Crystal	Space group	Functional	Result
Y2STeH2	P-3m1	MS1	orientationally averaged effective hole mass (harmonic average) 0.412 m₀
FrKMnF₅	No. 47	HSE06 hybrid DFT	orientationally averaged effective hole mass (harmonic average) 2.603 m₀; Voigt–Reuss–Hill shear modulus 8.54 GPa; E_Hill 22.67 GPa; maximum local spin moment 3.462 μB; VRH Poisson's ratio 0.328; longitudinal sound velocity v_l (polycrystalline) 2.826 km/s